DFT results

r²SCAN gives RhPd3As8 (R-3) a unit cell volume (hexagonal axes, Z = 3) of 650.0 Å³ and a volume per atom of 18.06 Å³.
r²SCAN predicts that cubic Cs2CeI6 (Fm-3m) has a unit cell volume (Z = 4) of 1746 Å³.
PET-OMat-S+D3(BJ) (machine-learned potential) gives cubic LiGaC (F-43m) a unit cell volume (12 atoms) of 119.1 Å³.
SevenNet-0 (machine-learned potential) gives Fe4PtNi3 (C2/m) a unit cell volume (16 atoms) of 188.7 Å³ and a volume per atom of 11.80 Å³.
MACE-MPA-0 (machine-learned potential) predicts that Sr2HfTaO6 (I4/m) has a unit cell volume (20 atoms) of 272.8 Å³.
r²SCAN predicts that monoclinic Ag2TeO4 (C2/c) has a unit cell volume (84 atoms) of 1147 Å³.
LDA predicts that PbMgSe2 (R3m) has a unit cell volume (hexagonal axes, Z = 3) of 332.0 Å³ and a volume per atom of 27.66 Å³.
r2SCAN+rVV10 gives monoclinic Ta2SiO7 (C2) a unit cell volume (20 atoms) of 239.4 Å³.
PBEsol predicts that tetragonal CrTi2NbN4 (I-4m2) has a unit cell volume of 151.5 Å³, a number of atoms in the cell of 16 and a volume per atom of 9.469 Å³.
r²SCAN predicts that FeGe2 (I4/mcm) has a unit cell volume (12 atoms) of 171.8 Å³ and a volume per atom of 14.32 Å³.
r2SCAN+U predicts that rhombohedral Cu5Co3GaAlO10 (R3m) has a unit cell volume (hexagonal axes) of 604.8 Å³ and a number of formula units Z of 3.
r2SCAN+rVV10 gives orthorhombic SnGeBr4 (Pnna) a unit cell volume of 805.9 Å³ and a number of formula units Z of 4.